We ran r2SCAN+rVV10 on Ho5PdSb2 (holmium palladium antimonide) in Pnma and found that its E_f is -0.98 eV atom⁻¹. When trigonal Sm2O2S(0001) contacted by orthorhombic AuSn4(001) is calculated with r2SCAN+rVV10 with HSE06 band edges (remark: this method failed a lab check: a barrier's change between two metals on one substrate; 4f levels left out), the Ec − EF at the interface is 0.86 eV and the EF − Ev at the interface is 3.07 eV. We ran r2SCAN+U on TlUCl4 (thallium uranium chloride) in C2/c and found that its size of the spin moment per uranium atom with spin-orbit interaction included is 2.51 Bohr magnetons and its net spin moment with SOC is 2.91 μB per formula unit. When VMoS4 in P-6m2 is calculated with r2SCAN+rVV10, the reflectance at 450 nm is 41 %, the reflectance at 550 nm is 40 %, the reflectance at 633 nm is 38 % and the reflectance at 650 nm is 38 %.